compound & space group & functional & remark & result \\
\hline
In3Te2S2 & C2/m, no. 12 & r2SCAN+rVV10 & - & unit cell volume 367.4 Å³; number of formula units Z 2; volume per atom 26.24 Å³ \\
manganese platinum oxide (MnPt3O6) & Cmmm, no. 65 & SOGGA & not the ground state & unit cell volume 224.1 Å³; number of atoms in the cell 20; volume per atom 11.20 Å³ \\
hcp Fe & - & DFT-PBEsol & - & conventional cell volume 19.62 Å³; number of atoms in the cell 2 \\
YLuSi2O7 & C2 & r2SCAN+D3(BJ)-ATM & - & unit cell volume 279.4 Å³; number of formula units Z 2 \\
L12 PtAu3 & - & DFT-PBEsol & - & conventional cell volume (4 atoms) 66.74 Å³ \\
hexagonal GeSb2Te4 & R-3m & r2SCAN+rVV10 & - & unit cell volume (hexagonal axes, 21 atoms) 652.5 Å³ \\
scheelite-type UGeO4 & - & r2SCAN+U & - & volume of the unit cell (24 atoms) 293.8 Å³ \\
titanium telluride (TiTe) & Pnma, no. 62 & DFT-r2SCAN & - & unit cell volume 172.6 Å³; number of formula units Z 4 \\
tungsten nitride (W2N) & P6_3/mmc, no. 194 & PET-MAD-S 1.6 (machine-learned potential) & - & cell volume 72.60 Å³; number of atoms in the cell 6; volume per atom 12.10 Å³ \\
SrIrZn intermetallic & P-6m2, no. 187 & MS2 & - & volume of the conventional unit cell (3 atoms) 67.94 Å³; volume per atom 22.65 Å³ \\
wurtzite GaSb & P63mc & PET-OMAD-S+D3(BJ) (machine-learned potential) & - & unit cell volume (4 atoms) 109.8 Å³ \\
CaLaIrPt intermetallic & Amm2, no. 38 & TM & - & unit cell volume (Z = 2) 184.6 Å³; volume per atom 23.07 Å³ \\
TiV2O6 & Cm & r2SCAN+U & - & cell volume (Z = 2) 196.7 Å³ \\
lanthanum gold antimonide (LaAuSb) & P3m1, no. 156 & BEEF-vdW & - & unit cell volume (3 atoms) 83.63 Å³ \\
GeNb2O6 & Cc, no. 9 & DFT-r2SCAN & - & volume of the conventional unit cell 459.0 Å³; number of atoms in the cell 36 \\
Hf12Ti35Si & Amm2 & DFT-r2SCAN & - & conventional cell volume (Z = 2) 1769 Å³ \\
strontium tantalum oxide (Sr11Ta3O18) & P-3, no. 147 & DFT-r2SCAN & - & volume of the conventional unit cell 992.6 Å³; number of formula units Z 2 \\
MoZn3 intermetallic & Pm-3m, no. 221 & DFT-r2SCAN & - & volume of the conventional unit cell 55.97 Å³; number of atoms in the cell 4; volume per atom 13.99 Å³ \\
fcc In & - & DFT-PBEsol & - & volume of the unit cell (4 atoms) 102.1 Å³ \\
Sc3Hf4Co4Cu3Sn3Sb4 & Imm2, no. 44 & DFT-r2SCAN & - & volume of the conventional unit cell 792.5 Å³; number of formula units Z 2 \\
Ba2MnZn2Sb2O2 & I4/mmm, no. 139 & DFT-PBEsol & - & conventional cell volume (Z = 2) 369.5 Å³ \\
CaTaF7 & P21/m & DFT-r2SCAN & - & volume of the conventional unit cell 217.3 Å³; number of formula units Z 2 \\
AgScGa & P63/mmc & PET-OMat-S (machine-learned potential) & - & volume of the conventional unit cell 112.1 Å³; number of formula units Z 2; volume per atom 18.69 Å³ \\
calcium yttrium zirconium oxide (CaY2ZrO6) & R3, no. 146 & GAM & - & unit cell volume (hexagonal axes, Z = 3) 435.1 Å³ \\